Simulation summary

At the r2SCAN level, VFe2Ni9 [P4/mmm] shows a density of states at the Fermi energy of 0.51 per eV per atom.

According to r2SCAN, ScCrP [P-62m] has a density of states at the Fermi energy of 0.48 per eV per atom.

According to r2SCAN, AgAu7Al2 [I4/mmm] has a density of states at the Fermi energy of 0.29 per eV per atom.

According to r2SCAN, ZrNb2Mo intermetallic [P4/mmm, #123] has a density of states at the Fermi energy of 1.14 per eV per atom.

According to r2SCAN, Mo2FeNi6 [C2/m] has a density of states at the Fermi energy of 1.05 per eV per atom.

According to r2SCAN, SrPt2Zn5 intermetallic [Immm, #71] has a density of states at the Fermi energy of 0.42 per eV per atom.

According to r2SCAN, Sr2Pd2Ge3 (strontium palladium germanide) [Cmcm, #63] has a density of states at the Fermi energy of 0.43 per eV per atom.

At the r2SCAN level, Ni3Al7 intermetallic [Im-3m, #229] shows a density of states at the Fermi energy of 0.26 per eV per atom.